{"formula": "GaTe", "sg": "R-3m", "case": "sheet, 1 layer", "xc": "r2SCAN", "surface electron affinity [eV]": 3.71}
{"formula": "Y2(CN2)NCl", "sg": "Cmmm", "xc": "r2SCAN", "average net Bader charge per Y atom [e]": 2.09, "average net Bader charge per C atom [e]": 1.80, "average net Bader charge per N atom [e]": -1.72, "average net Bader charge per Cl atom [e]": -0.82}